Calculated properties

## Ge<sub>2</sub>Ni<sub>4</sub>Y [P4<sub>2</sub>/mnm], (310)-oriented surface, no spin
r²SCAN results
surface energy per unit area: 1.69 J/m²